DFT results

With r2SCAN meta-GGA, we obtain for Pd<sub>12</sub>CaB<sub>4</sub> [Im-3] an asymmetry parameter η of the B EFG tensor of 0.00, an absolute value of the nuclear quadrupole coupling constant of boron of 0.087 MHz and a highest NQR transition frequency for B of 0.043 MHz. Calculations on spinel In<sub>2</sub>MgS<sub>4</sub> with r2SCAN meta-GGA yield an asymmetry parameter η of the S EFG tensor of 0.00, an absolute value of the nuclear quadrupole coupling constant of sulfur of 0.377 MHz and a highest NQR transition frequency for S of 0.188 MHz.